DFT results

formula & symmetry & theory & L* value & CIE a* & CIELAB b* & C* value in CIELAB color space \\
\hline
IrMgNbRh & No. 216 & r²SCAN & 74 & 6 & -6 & 9 \\